With r2SCANh, we obtain for Bi$_{2}$Br$_{2}$HfO$_{4}$ [I4/mmm] a cell volume V of 324.0 Å³ and a number of formula units Z of 2.